DFT results

## Sc₂AgGa₂ in #12
r²SCAN results
states at the Fermi level per eV per atom of its element (Sc 3d): 0.84
states at the Fermi level per eV per atom of its element (Ag 4d): 0.063
states at the Fermi level per eV per atom of its element (Ga 4s): 0.014
states at the Fermi level per eV per atom of its element (Ga 4p): 0.30

## Sr2Pd3InAs4 in P-4m2
r²SCAN results
states at the Fermi level per eV per atom of its element (Sr 4d): 0.18
states at the Fermi level per eV per atom of its element (Pd 4d): 0.43
states at the Fermi level per eV per atom of its element (In 5s): 0.13
states at the Fermi level per eV per atom of its element (In 5p): 0.12
states at the Fermi level per eV per atom of its element (As 4s): 0.053
states at the Fermi level per eV per atom of its element (As 4p): 0.51

## ScHfMn₄ in #216
r²SCAN results
states at the Fermi level per eV per atom of its element (Sc 3d): 0.60
states at the Fermi level per eV per atom of its element (Hf 5d): 0.67
states at the Fermi level per eV per atom of its element (Mn 3d): 0.44

## Mn₄Pt₁₅Al in #123
r²SCAN results
states at the Fermi level per eV per atom of its element (Mn 3d): 0.21
states at the Fermi level per eV per atom of its element (Pt 5d): 0.80
states at the Fermi level per eV per atom of its element (Al 3p): 0.11

## Ti₄WZn₃ in #123
r²SCAN results
states at the Fermi level per eV per atom of its element (Ti 3d): 0.79
states at the Fermi level per eV per atom of its element (W 5d): 0.53
states at the Fermi level per eV per atom of its element (Zn 3d): 0.012

## Ta₃Au in #123
r²SCAN results
states at the Fermi level per eV per atom of its element (Ta 5d): 0.83
states at the Fermi level per eV per atom of its element (Au 5d): 0.19

## MgTi₅ in #8
r²SCAN results
states at the Fermi level per eV per atom of its element (Ti 3d): 0.92

## GdZn3 in Cmcm
r²SCAN results
states at the Fermi level per eV per atom of its element (Gd 5d): 1.04
states at the Fermi level per eV per atom of its element (Gd 4f): 0.055
states at the Fermi level per eV per atom of its element (Zn 3d): 0.010

## Ti₂CoCu in #225
r²SCAN results
states at the Fermi level per eV per atom of its element (Ti 3d): 0.60
states at the Fermi level per eV per atom of its element (Co 3d): 0.14
states at the Fermi level per eV per atom of its element (Cu 3d): 0.093

## Au₆Zn₁₂Ga in #148
r²SCAN results
states at the Fermi level per eV per atom of its element (Au 5d): 0.050
states at the Fermi level per eV per atom of its element (Zn 3d): 0.005
states at the Fermi level per eV per atom of its element (Ga 4s): 0.096
states at the Fermi level per eV per atom of its element (Ga 4p): 0.33

## ScZrC in #14
r²SCAN results
states at the Fermi level per eV per atom of its element (Sc 3d): 0.78
states at the Fermi level per eV per atom of its element (Zr 4d): 1.01
states at the Fermi level per eV per atom of its element (C 2p): 0.090

## MgIn₁₂Sn₃ in #123
r²SCAN results
states at the Fermi level per eV per atom of its element (In 5s): 0.13
states at the Fermi level per eV per atom of its element (In 5p): 0.29
states at the Fermi level per eV per atom of its element (Sn 5s): 0.088
states at the Fermi level per eV per atom of its element (Sn 5p): 0.43

## Ti₄Ir₂O in #227
r²SCAN results
states at the Fermi level per eV per atom of its element (Ti 3d): 1.07
states at the Fermi level per eV per atom of its element (Ir 5d): 0.50
states at the Fermi level per eV per atom of its element (O 2p): 0.040

## NiRh₃Ge₄ in #6
r²SCAN results
states at the Fermi level per eV per atom of its element (Ni 3d): 0.25
states at the Fermi level per eV per atom of its element (Rh 4d): 0.36
states at the Fermi level per eV per atom of its element (Ge 4s): 0.029
states at the Fermi level per eV per atom of its element (Ge 4p): 0.21

## PuIn in P4/mmm
r²SCAN results
states at the Fermi level per eV per atom of its element (Pu 6d): 0.43
states at the Fermi level per eV per atom of its element (Pu 5f): 1.69
states at the Fermi level per eV per atom of its element (In 5s): 0.048
states at the Fermi level per eV per atom of its element (In 5p): 0.25

## Pt₂TaGa in #194
r²SCAN results
states at the Fermi level per eV per atom of its element (Pt 5d): 0.43
states at the Fermi level per eV per atom of its element (Ta 5d): 1.09
states at the Fermi level per eV per atom of its element (Ga 4s): 0.038
states at the Fermi level per eV per atom of its element (Ga 4p): 0.38

## Ni6Ga5 in C2/m
r²SCAN results
states at the Fermi level per eV per atom of its element (Ni 3d): 0.55
states at the Fermi level per eV per atom of its element (Ga 4s): 0.037
states at the Fermi level per eV per atom of its element (Ga 4p): 0.25

## Ti₂Au₃Al in #10
r²SCAN results
states at the Fermi level per eV per atom of its element (Ti 3d): 0.90
states at the Fermi level per eV per atom of its element (Au 5d): 0.092
states at the Fermi level per eV per atom of its element (Al 3p): 0.26

## Ti₅MnGa₂ in #139
r²SCAN results
states at the Fermi level per eV per atom of its element (Ti 3d): 0.59
states at the Fermi level per eV per atom of its element (Mn 3d): 0.54
states at the Fermi level per eV per atom of its element (Ga 4s): 0.007
states at the Fermi level per eV per atom of its element (Ga 4p): 0.12

## MgWPt₆ in #123
r²SCAN results
states at the Fermi level per eV per atom of its element (W 5d): 1.37
states at the Fermi level per eV per atom of its element (Pt 5d): 0.41

## La₃Ag₃In₈ in #71
r²SCAN results
states at the Fermi level per eV per atom of its element (La 5d): 0.43
states at the Fermi level per eV per atom of its element (La 4f): 0.064
states at the Fermi level per eV per atom of its element (Ag 4d): 0.031
states at the Fermi level per eV per atom of its element (In 5s): 0.026
states at the Fermi level per eV per atom of its element (In 5p): 0.13

## Y2TaRu5B2 in P4/mbm
r²SCAN results
states at the Fermi level per eV per atom of its element (Y 4d): 0.30
states at the Fermi level per eV per atom of its element (Ta 5d): 0.34
states at the Fermi level per eV per atom of its element (Ru 4d): 0.71
states at the Fermi level per eV per atom of its element (B 2p): 0.22

## Sr₂CoScO₆ in #12
r²SCAN+U results
states at the Fermi level per eV per atom of its element (Sr 4d): 0.026
states at the Fermi level per eV per atom of its element (Co 3d): 0.18
states at the Fermi level per eV per atom of its element (Sc 3d): 0.007
states at the Fermi level per eV per atom of its element (O 2p): 0.43

## BiSc₂TeO₈ in #65
r²SCAN results
states at the Fermi level per eV per atom of its element (Bi 6s): 0.29
states at the Fermi level per eV per atom of its element (Bi 6p): 0.011
states at the Fermi level per eV per atom of its element (Sc 3d): 0.035
states at the Fermi level per eV per atom of its element (Te 5s): 0.007
states at the Fermi level per eV per atom of its element (Te 5p): 0.001
states at the Fermi level per eV per atom of its element (O 2p): 0.091